DFT results

When SrLaAuZn (space group P4mm) is calculated with r2SCAN, the unsigned quadrupole coupling constant (QCC) of La is 10.3 MHz, the max. NQR freq. (La) is 2.20 MHz, the V<sub>zz</sub> at the Zn nucleus is 1.40 ×10²¹ V/m², the EFG asymmetry parameter η at the Zn site is 0.00, the unsigned quadrupole coupling constant (QCC) of Zn is 4.14 MHz and the max. NQR freq. (Zn) is 1.24 MHz.